DFT results

* Yb<sub>2</sub>O<sub>2</sub>Se (P-3m1): r2SCAN conventional cell volume 83.15 Å³, number of atoms in the cell 5